Computed values

LaPtGe [P-6m2] / DFT (r2SCAN) / volume of the conventional unit cell: 69.00 Å³ / number of atoms in the cell: 3 / volume per atom: 23.00 Å³
Li2CuSbS4 [Pc] / DFT-PBEsol / volume of the conventional unit cell: 329.8 Å³ / number of atoms in the cell: 16
GeSi2N4 [No. 9] / PET-MAD-S 1.6 (machine-learned potential) / volume of the conventional unit cell: 282.2 Å³ / number of atoms in the cell: 28 / volume per atom: 10.08 Å³
Ca2PtPd [No. 225] / TPSS / volume of the conventional unit cell (16 atoms): 337.7 Å³